r²SCAN+rVV10 predicts that C₄H₆CdClN₃O₃S [P1̄, #2] has a bulk modulus of 29 GPa. r²SCAN+rVV10 predicts that C$_{16}$H$_{19}$OP [Pc, monoclinic] has a bulk modulus of 12 GPa.